Crystal, Symmetry, Theory, E above hull [meV atom⁻¹], Mass density [g/cc], DFT+SOC formation energy [eV per atom]
triclinic BaSnVF6, "P1, no. 1", r2SCAN+U, 107, 5.08, -3.158